When HgGeS [Pmmn] is calculated with GGA-PBEsol, the unit-cell parameter a is 3.506 Å, the b lattice parameter is 5.291 Å, the crystal density is 7.529 g/cm^3, the average nearest-neighbor distance is 2.640 Å and the average distance from S to its 4 nearest neighbors is 2.541 Å.
We ran r²SCAN on Li2NH (lithium imide) [Pnma] and found that its cell volume per atom is 8.0 Å³ per atom.
We ran r²SCAN on Co12Hf2B7 [P-6] and found that its cell volume per atom is 9.3 Å³ per atom.
We ran r²SCAN on Cu4YSi3 [P4/mmm] and found that its free-carrier plasma frequency is 6.05 eV, its square root of the mean-square Fermi velocity is 8.37 ×10⁵ m/s, its interconnect figure of merit ρλ is 11.9 ×10⁻¹⁶ Ω m², its lowest free-carrier plasma energy is 5.27 eV, its largest principal plasma frequency is 6.40 eV and its product of resistivity and electron mean free path along the most favourable axis is 10.8 ×10⁻¹⁶ Ω m².
We ran GGA-PBEsol on AgPdO2 [Pmmm] (-2% (001) biaxial strain) and found that its lowest optical phonon frequency at Γ (imaginary shown as negative) is 112.0 cm-1.
We ran SOGGA on Co4CuFeSc2C2 [I4/mmm] and found that its cell volume per atom is 10.8 Å³ per atom.
We ran HSE on HgGa4As4S [R3m] and found that its calculated E_g is 1.16 eV.
When PuTl2RbCl8 [P2/m] is calculated with r2SCAN+rVV10, the abs(m_spin) on Pu (SOC) is 3.63 μ_B.
We ran r2SCAN with HSE06 band edges on V_Cu in 2H-copper scandium oxide [P63/mmc] (growth conditions giving the lowest defect formation energy) (remark: further charges may be stable) and found that its formation energy in the -1 charge state with the Fermi level at the valence band maximum is 2.02 eV.
When MgP3 [R-3m] is calculated with optPBE-vdW, the calculated E_g is 0.00 eV.
We ran r²SCAN on FrK2ScP2O8 [P-3m1] and found that its m_h* (ab plane) is 4.9 mₑ and its m_h* (∥ c) is 2.8 mₑ.
We ran r2SCAN+U on Ru2MnBa3O9 [P-3m1] (calculated at 600 K) and found that its frequency at 50% cumulative lattice thermal conductivity is 64 cm-1 and its frequency at 90% cumulative lattice thermal conductivity is 190 cm-1.